crystal; symmetry; functional; result
TiMoMn2; Fm-3m; DFT (r2SCAN); "mass density 8.12 g/cm^3; E_coh 4.22 eV atom⁻¹; density of states at the Fermi level 0.30 per eV per atom"
Cu3In; I4/mmm; r2SCAN+rVV10; "mass density 9.31 g/cm^3; energy above the convex hull of competing phases 43 meV atom⁻¹; E_coh 3.76 eV atom⁻¹; density of states at the Fermi level 0.26 per eV per atom"